Calculated properties

Q: What does HSE06+BSE give for Cs2NaCoC6N6 (space group Fm-3m) (+2.4% biaxial strain in the (001) plane)?
A: The energy of the lowest bright exciton is 5.588 eV and the refractive index at 589 nm with excitons is 1.617.

Task: estimate the HSE06+BSE result for ZrPtSSe3 (space group Cm).
Answer: energy of the lowest bright exciton 1.539 eV